First-principles data

L12 HfAl3 (Pm-3m) by r2SCAN -> dNN(Hf–Al) 2.87 Å
Ga2AlAsSb2 (No. 156) by LDA -> minimum optical phonon frequency ω_min at the Γ point (imaginary modes negative) 44.97 1/cm